Task: estimate the HSE06+SOC result for Re4Si7 (Cm).
Answer: intrinsic Seebeck coefficient at 300 K 132 uV/K, intrinsic Seebeck coefficient at 600 K 37 uV/K and intrinsic Seebeck coefficient at 900 K 9 uV/K

Task: estimate the r²SCAN+SOC result for HfTi2Ni2Pd2As4 (Pm, No. 6) (remark: The undoped crystal's own electrons and holes change the coefficient by 10 μV/K or more up to 10²⁰ per cm³ at 300 K, up to 10²¹ at 600 K and up to 10²¹ at 900 K, and the second set's often at heavier doping and lower temperature too. Those values, of which some even have their sign reversed, hang on the overlap, and on giving electrons and holes the same relaxation time. r2SCAN can close a real gap. HSE06 gives these bands no gap).
Answer: intrinsic Seebeck coefficient at 300 K -6 uV/K, intrinsic Seebeck coefficient at 600 K 4 uV/K and intrinsic Seebeck coefficient at 900 K 7 uV/K